## rhombohedral ZnPtF6 (R-3, No. 148)
r²SCAN-L results
change of ¹⁹F's shielding with volume: 0.78 ppm per %
largest span of ¹⁹F's shielding: 223 ppm